DFT results

When ZnIn2SnN4 (I-4, #82) is calculated with r2SCAN, the atomic volume is 15 Å³ per atom.